1. In2USnO8 (Cmmm): DFT-HSE06 calculated direct gap Eg^dir 3.64 eV, bandgap calculated with spin–orbit coupling (SOC) 3.39 eV, calculated direct band gap with SOC 3.41 eV